Simulation summary

1. cubic BaB₆ (Pm3̄m, No. 221): DFT-HSE06 unit-cell volume 77.00 Å³, number of atoms in the cell 7
2. tetragonal Ti₂Rh (I4/mmm, No. 139): DFT-HSE06 unit-cell volume 90.36 Å³, number of formula units Z 2, volume per atom 15.06 Å³
3. Mn7Rh3 (I41md): DFT-r2SCAN unit-cell volume (Z = 4) 559.2 Å³, volume per atom 13.98 Å³
4. tetragonal Ba₃InO₅ (I4/mcm, No. 140): DFT-r2SCAN unit-cell volume (36 atoms) 657.0 Å³, volume per atom 18.25 Å³
5. Mg5S3SeTe (Imm2): PET-OMat-S+D3(BJ) (machine-learned potential) unit-cell volume 496.7 Å³, number of formula units Z 2, volume per atom 24.83 Å³
6. rhombohedral B₇N₂P₃As₂ (R3m, No. 160): DFT-PBEsol unit-cell volume (hexagonal axes) 444.4 Å³, number of atoms in the cell 42
7. rhombohedral GaAlO₃ (R32, No. 155): DFT-PBEsol unit-cell volume (hexagonal axes) 274.0 Å³, number of formula units Z 6, volume per atom 9.133 Å³
8. Cd2SeTe (R-3m): DFT-PBEsol unit-cell volume (hexagonal axes) 590.0 Å³, number of atoms in the cell 24, volume per atom 24.58 Å³
9. Ba2GdInTe5 (Cmc21): revPBE unit-cell volume 1407 Å³, number of atoms in the cell 36
10. monoclinic CrFe₃Pd₆ (P2₁/m, No. 11): DFT-r2SCAN unit-cell volume (20 atoms) 285.4 Å³
11. orthorhombic LaAcPtGe (Amm2, No. 38): DFT-r2SCAN unit-cell volume (Z = 2) 222.8 Å³
12. monoclinic K₄ZnSe₃ (P2₁/m, No. 11): r2SCAN+rVV10 unit-cell volume (16 atoms) 525.8 Å³